r2SCAN shifted to the HSE06 gap gives Ba4 O6 Pd1 (R-3c) a refractive index at 589 nm (across c) of 2.26 and a refractive index at 589 nm (along c) of 2.29. r2SCAN+U predicts that Fe3 O12 Ru1 Sr4 (P4/mmm) has a density of 5.73 g/cm³.